cubic K<sub>6</sub>VBr<sub>8</sub> in Fm-3m was studied in hybrid DFT (HSE06), where its computed E<sub>g</sub> (direct) equals 4.00 eV.
Within DFT (r2SCAN), orthorhombic Zr<sub>6</sub>NbBi in Amm2 is found to have a N(E) within ~0.4 eV of E<sub>F</sub> of 1.106 states/eV per atom, a Voigt–Reuss–Hill shear modulus of 25.53 GPa, a Young's modulus (Voigt–Reuss–Hill average) of 70.48 GPa, a ν<sub>H</sub> of 0.381, a polycrystalline longitudinal elastic wave velocity v<sub>l</sub> of 4.125 km/s and a polycrystalline shear wave velocity of 1.812 km/s.
CsTlTe2 in I4/mcm was studied in r2SCAN+rVV10 shifted to the HSE06 gap, where its computed excess of the optical onset over the energy gap equals 0.93 eV, its lowest photon energy with direct absorption coefficient α<sub>dir</sub> ≥ 10 μm⁻¹ equals 2.06 eV, its linear absorption coefficient (direct transitions, 589 nm) equals 15 per μm and its theoretical maximum power conversion efficiency of a 0.5 μm thick solar cell from direct absorption equals 10.8 %.
triclinic RbKH<sub>2</sub>S<sub>2</sub>O<sub>6</sub> in P-1 (superlattice, 2/2 stacking) was studied in hybrid DFT (HSE06), where its crystallographic density D<sub>x</sub> equals 2.643 g cm⁻³, its mean nearest-neighbour distance equals 1.546 Å, its a-axis length equals 5.008 Å, its lattice constant b equals 5.861 Å, its c-axis lattice parameter equals 12.48 Å and its average distance between K and its 8 nearest neighbours equals 3.000 Å.
Within PET-OMat-S (machine-learned potential), tetragonal HfTaZn<sub>2</sub> in P4/mmm is found to have a bulk modulus B<sub>0</sub> of 125 GPa.
monoclinic Ag<sub>2</sub>Cu<sub>2</sub>Cl<sub>5</sub> in P2<sub>1</sub>/m was studied in r2SCAN+rVV10, where its average volume per atom equals 21 Å3/atom.
Within DFT (r2SCAN), tetragonal Pd<sub>6</sub>InAs in P4/mmm is found to have a real part of the dielectric function at 633 nm of -5.6 and an ε<sub>2</sub> at 633 nm of 36.
orthorhombic Pd<sub>5</sub>ZnAl<sub>2</sub> in Pbam was studied in r2SCAN+rVV10, where its formation energy equals -0.7 eV per atom.
The (11-20) facet of hexagonal TmZr<sub>5</sub> in P-62m was studied in DFT (r2SCAN), where its surface energy γ equals 1.8 J m-2.
Within BEEF-vdW, Bi substituting for Po in La2PoH4 in R-3m (1 in 4) (remark: doubtful: it includes the strain energy of another functional's geometry) is found to have a substitution energy of 1.6 eV.
The (010) surface of BaAl4S7 in Pmn21 (ending in Ba (out of BaS3) over 3 S (out of BaS3) and 2 Al) was studied in DFT (r2SCAN), where its surface energy γ equals 0.7 J m-2.
Within DFT (r2SCAN), Ba2ScIrO6 in Fm-3m (at 300 K) is found to have a phonon frequency at which cumulative κ<sub>lat</sub> reaches 50% of the total of 72 cm⁻¹ and a phonon frequency at which cumulative κ<sub>lat</sub> reaches 90% of the total of 195 cm⁻¹.
Within DFT (r2SCAN), the (100) facet of tetragonal Sr<sub>2</sub>SnO<sub>4</sub> in P4<sub>2</sub>/ncm (a half-occupied layer of O termination above O) is found to have an out-of-plane displacement of outer oxygen atoms (positive away from the slab centre) of -0.37 Å.
Ba(OCN)I in Pnma was studied in DFT (r2SCAN), where its energy above the ground-state hull equals 45 meV per atom, its cohesive energy E<sub>c</sub> equals 5.25 eV per atom, its crystallographic density D<sub>x</sub> equals 4.26 g cm⁻³ and its energy of formation including the spin-orbit interaction equals -1.533 eV per atom.
Within DFT (r2SCAN), double perovskite Sr<sub>2</sub>InTaO<sub>6</sub> (at 600 kelvin) is found to have a lattice thermal conductivity (κ<sub>l</sub>) along [100] of 2.3 W/(m K), a LTC along the b-axis of 2.2 W/(m K) and a phonon thermal conductivity parallel to c of 2.4 W/(m K).
Within r2SCAN+rVV10, P-6m2 NbN(10-10) on P63/mmc AlTi4N3(0001), fit 2 is found to have a work per unit area to separate the interface into two free surfaces of 4.96 J m-2, a shortest film–substrate distance of 1.93 Å and a work function difference (NbN minus AlTi<sub>4</sub>N<sub>3</sub>) of 0.574 eV.